Computed values

cubic NbAg₃S₄ (space group P4̄3m, No. 215), substitutional F impurity at the S site
functional: r2SCAN+rVV10 with HSE06 band edges
emission width at 300 K (hole capture at charge 0): 0.35 eV

Ca4P6O19 (space group P-1), N on O's site, site 2i at 0.39 0.73 0.72
functional: r2SCAN with HSE06 band edges
emission width at 300 K (electron capture at charge 0): 0.89 eV

orthorhombic perovskite InBiO₃ (space group Pna2₁, No. 33), interstitial In
functional: r2SCAN with HSE06 band edges
remark: further charges may be stable
emission width at 300 K (hole capture at charge +1): 0.53 eV

Ba2GeTe2Se2 (space group P21/m), Fe on Ge's site
functional: r2SCAN+rVV10 with HSE06 band edges
emission width at 300 K (electron capture at charge 0): 0.28 eV

monoclinic CaS₂C₂N₂ (space group C2/c, No. 15), interstitial N
functional: r2SCAN with HSE06 band edges
emission width at 300 K (electron capture at charge 0): 0.51 eV

triclinic TaZnO₃F (space group P1̄, No. 2), substitutional Li impurity at the Zn site
functional: r2SCAN with HSE06 band edges
remark: further charges may be stable
emission width at 300 K (electron capture at charge 0): 0.79 eV

cubic Y2O3 (space group Ia-3), K on Y's site, site 8a at 0 0 0
functional: DD-RSH-CAM
remark: further charges may be stable
emission width at 300 K (electron capture at charge -1): 0.70 eV

monoclinic Ti₂La₂O₇ (space group P2₁, No. 4), substitutional Ho impurity at the La site, site at 0.28 0.1 0.61, multiplicity 2, Wyckoff letter a
functional: HSE06
emission width at 300 K (hole capture at charge -1): 0.68 eV

monoclinic SiSeS (space group P2₁/c, No. 14), substitutional F impurity at the S site
functional: r2SCAN+rVV10 with HSE06 band edges
emission width at 300 K (electron capture at charge +1): 0.63 eV

Ba4Zr3O10 (space group I4/mmm), K on Ba's site, site 4e at 0 0 0.3
functional: r2SCAN with HSE06 band edges
emission width at 300 K (electron capture at charge 0): 0.64 eV

La2YRhO6 (space group P21/c), F on O's site, site 4e at 0.15 0.04 0.26
functional: r2SCAN with HSE06 band edges
emission width at 300 K (hole capture at charge 0): 0.67 eV

tetragonal VYO₄ (space group I4₁/amd, No. 141), substitutional N impurity at the O site
functional: r2SCAN with HSE06 band edges
remark: further charges may be stable
emission width at 300 K (hole capture at charge -1): 0.64 eV